Computed values

Crystal	Space group	Case	Method	Remark	Result
Ga$_6$Sr$_5$O$_{14}$	P2$_1$/c	gallium interstitial, growth conditions most conducive to defect formation	r2SCAN with HSE06 band edges	further charges may be stable	formation energy at the VBM for charge state +3 -5.40 eV; formation energy at the VBM for charge state +2 -2.33 eV
AgGeSbO$_5$	C2/c	substitutional silicon impurity at the antimony site, growth conditions most conducive to defect formation	r2SCAN with HSE06 band edges	further charges may be stable	formation energy at the VBM for charge state 0 2.32 eV; formation energy at the VBM for charge state -1 3.52 eV
HgCu$_2$GeTe$_2$Se$_2$	C2	germanium vacancy, growth conditions most conducive to defect formation	r2SCAN+rVV10 with HSE06 band edges	further charges may be stable	formation energy at the VBM for charge state +2 1.97 eV; formation energy at the VBM for charge state 0 1.99 eV; formation energy at the VBM for charge state -1 2.99 eV; formation energy at the VBM for charge state -2 3.26 eV; formation energy at the VBM for charge state -3 3.83 eV; formation energy at the VBM for charge state -4 4.42 eV
In2TeO6	P321	C on O's site, site 6g at 0.09 0.21 0.22, in the growth that favours it most	r2SCAN with HSE06 band edges	further charges may be stable	formation energy at the VBM for charge state +4 -4.81 eV; formation energy at the VBM for charge state 0 5.67 eV
IrS2	Pnma	Se on S's site, site 4c at 0.49 0.25 0.72, in the growth that favours it most	r2SCAN with HSE06 band edges	-	formation energy at the VBM for charge state 0 -0.04 eV
alpha-Al2O3	R-3c	N on O's site, in the growth that favours it most	r2SCAN with HSE06 band edges	further charges may be stable	formation energy at the VBM for charge state +2 0.14 eV; formation energy at the VBM for charge state +1 1.32 eV; formation energy at the VBM for charge state 0 2.48 eV; formation energy at the VBM for charge state -1 5.63 eV
ScSr$_3$P$_3$	P2$_1$/c	strontium antisite on the scandium site, growth conditions most conducive to defect formation	r2SCAN+rVV10 with HSE06 band edges	further charges may be stable	formation energy at the VBM for charge state +3 0.57 eV; formation energy at the VBM for charge state +2 1.52 eV; formation energy at the VBM for charge state +1 2.61 eV; formation energy at the VBM for charge state -1 2.89 eV
double perovskite Ca$_2$NaIO$_6$	-	hydrogen in an interstitial position, reservoirs: phases into which the host would decompose	r2SCAN with HSE06 band edges	further charges may be stable	formation energy at the VBM for charge state +1 -1.20 eV; formation energy at the VBM for charge state 0 2.29 eV; formation energy at the VBM for charge state -1 5.63 eV
Sn$_2$O$_3$	R$\bar{3}$	substitutional sulfur impurity at the oxygen site, growth conditions most conducive to defect formation	r2SCAN+rVV10 with HSE06 band edges	-	formation energy at the VBM for charge state 0 0.57 eV; formation energy at the VBM for charge state -1 3.61 eV; formation energy at the VBM for charge state -2 5.71 eV; formation energy at the VBM for charge state -3 9.04 eV; formation energy at the VBM for charge state -4 12.43 eV
Mg$_3$BN$_3$	P4/mmm	nitrogen interstitial, growth conditions most conducive to defect formation	r2SCAN with HSE06 band edges	-	formation energy at the VBM for charge state -2 3.81 eV; formation energy at the VBM for charge state -3 4.92 eV
alpha-PbO	-	oxygen vacancy, growth conditions most conducive to defect formation	r2SCAN+rVV10 with HSE06 band edges	further charges may be stable	formation energy at the VBM for charge state +2 -1.52 eV; formation energy at the VBM for charge state +1 -0.13 eV; formation energy at the VBM for charge state 0 1.18 eV
ZnMgSeS	R3m	selenium antisite on the sulfur site, growth conditions most conducive to defect formation	r2SCAN with HSE06 band edges	-	formation energy at the VBM for charge state 0 -0.07 eV
Ge2SiS4	P21/c	S on Ge's site, site 4e at 0.03 0.17 0.28, in the growth that favours it most	r2SCAN+rVV10 with HSE06 band edges	-	formation energy at the VBM for charge state +2 1.13 eV; formation energy at the VBM for charge state +1 1.67 eV; formation energy at the VBM for charge state 0 1.94 eV; formation energy at the VBM for charge state -1 3.51 eV; formation energy at the VBM for charge state -2 4.77 eV
K2Zr(BO3)2	R-3m	interstitial H, in the growth that favours it most	r2SCAN with HSE06 band edges	-	formation energy at the VBM for charge state +1 -0.95 eV; formation energy at the VBM for charge state -1 5.57 eV
AlGaCu$_2$Se$_2$S$_2$	C2	substitutional fluorine impurity at the sulfur site, growth conditions most conducive to defect formation	r2SCAN with HSE06 band edges	-	formation energy at the VBM for charge state +1 1.01 eV; formation energy at the VBM for charge state -1 3.53 eV
SrZrP$_2$O$_8$	P$\bar{1}$	substitutional aluminum impurity at the zirconium site, growth conditions most conducive to defect formation	r2SCAN with HSE06 band edges	further charges may be stable	formation energy at the VBM for charge state 0 1.57 eV; formation energy at the VBM for charge state -1 3.44 eV
alpha-Si$_3$N$_4$	-	substitutional boron impurity at the nitrogen site, 2a position (0, 0, 0.29), optimal growth conditions for forming this defect	r2SCAN with HSE06 band edges	-	formation energy at the VBM for charge state +2 1.56 eV; formation energy at the VBM for charge state +1 1.67 eV; formation energy at the VBM for charge state 0 2.41 eV; formation energy at the VBM for charge state -1 6.32 eV; formation energy at the VBM for charge state -2 11.35 eV
W$_2$GaLiO$_8$	P2/c	substitutional terbium impurity at the lithium site, growth conditions most conducive to defect formation	r2SCAN with HSE06 band edges	-	formation energy at the VBM for charge state +2 -5.77 eV; formation energy at the VBM for charge state +1 -2.17 eV; formation energy at the VBM for charge state 0 2.07 eV
zinc-blende BeSe	F-43m	F on Se's site, in the growth that favours it most	r2SCAN with HSE06 band edges	-	formation energy at the VBM for charge state +1 0.38 eV; formation energy at the VBM for charge state -1 6.11 eV; formation energy at the VBM for charge state -2 10.14 eV
LaSiBO$_5$	P3$_1$	substitutional beryllium impurity at the boron site, growth conditions most conducive to defect formation	r2SCAN with HSE06 band edges	-	formation energy at the VBM for charge state +1 0.55 eV; formation energy at the VBM for charge state 0 0.96 eV; formation energy at the VBM for charge state -1 2.58 eV
Be2SnGeP4	I-4	Be vacancy, site 2c at 0 0.5 0.25, in the growth that favours it most	r2SCAN with HSE06 band edges	further charges may be stable	formation energy at the VBM for charge state +2 1.40 eV; formation energy at the VBM for charge state +1 1.74 eV; formation energy at the VBM for charge state 0 2.47 eV; formation energy at the VBM for charge state -1 3.16 eV; formation energy at the VBM for charge state -2 3.93 eV
CuYBaTe$_3$	Cmcm	yttrium antisite on the copper site, growth conditions most conducive to defect formation	r2SCAN+rVV10 with HSE06 band edges	further charges may be stable	formation energy at the VBM for charge state +2 1.20 eV; formation energy at the VBM for charge state +1 2.25 eV; formation energy at the VBM for charge state 0 3.38 eV
Cu$_3$PSe$_3$S	Cm	selenium antisite on the sulfur site, growth conditions most conducive to defect formation	r2SCAN with HSE06 band edges	-	formation energy at the VBM for charge state 0 -0.04 eV
PdCaP$_2$O$_7$	Imma	substitutional carbon impurity at the oxygen site, Wyckoff position 16j (0.22, 0.14, 0.44), chemical potential limit giving the lowest defect formation energy	r2SCAN with HSE06 band edges	further charges may be stable	formation energy at the VBM for charge state 0 6.58 eV; formation energy at the VBM for charge state -1 8.14 eV